Computed values

rev-vdW-DF2 run on Heusler ScPd₂Sn finished: unit cell volume (Z = 4) = 286.6 Å³
PBEsol run on MgAg₂GeO₄ (space group I-4) finished: cell volume V (Z = 2) = 217.7 Å³
r2SCAN+rVV10 run on Sr₂In₂S₃ (space group I2₁3) finished: cell volume V (28 atoms) = 748.4 Å³
PBE run on Sn3SiO8 (space group P2/m) finished: unit cell volume = 137.0 Å³, number of formula units Z = 1
PET-MAD-S 1.6 (machine-learned potential) run on LiPbLaHf₃O₉ (space group P3m1) finished: volume of the conventional unit cell (Z = 1) = 210.3 Å³
PBEsol run on Fe₂As₂O₇ (space group C2/m) finished: volume of the conventional unit cell = 262.5 Å³, number of atoms in the cell = 22
PET-OMat-S (machine-learned potential) run on RuPtGeSi (space group P2₁) finished: conventional cell volume = 115.0 Å³, number of formula units Z = 2, volume per atom = 14.38 Å³
WC run on Ag₄IClBr₂ (space group I-4) finished: volume of the conventional unit cell = 469.0 Å³, number of formula units Z = 2, volume per atom = 29.31 Å³
r2SCAN+rVV10 run on NaLi₃Sr₄As₄ (space group P6₃mc) finished: cell volume = 578.2 Å³, number of formula units Z = 2
MACE-MPA-0 (machine-learned potential) run on YNi2Al3 (space group P6/mmm) finished: volume of the unit cell = 95.35 Å³, number of atoms in the cell = 6
r2SCAN+rVV10 run on Li₂Ca₆Mg₃ZrS₁₂ (space group Cm) finished: unit-cell volume (48 atoms) = 968.2 Å³, volume per atom = 20.17 Å³
WC run on Au₄PbGe (space group I-4m2) finished: unit cell volume (Z = 2) = 244.9 Å³
r2SCAN run on K₂SiF₆ (space group P-3m1) finished: volume of the conventional unit cell = 119.5 Å³, number of formula units Z = 1
HSE06 run on Pb₄GeSe₂Te₃ (space group I4mm) finished: unit-cell volume = 632.0 Å³, number of atoms in the cell = 20
r2SCAN run on La₂Rh₃PdSb₄ (space group P-4m2) finished: unit-cell volume = 220.5 Å³, number of atoms in the cell = 10, volume per atom = 22.05 Å³
PBEsol run on NaNbS₃ (space group R3c) finished: unit-cell volume (hexagonal axes, 30 atoms) = 630.0 Å³